First-principles data

At the mBEEF level, AlAg<sub>3</sub> (R-3m) shows a unit cell volume (hexagonal axes, Z = 3) of 202.1 Å³.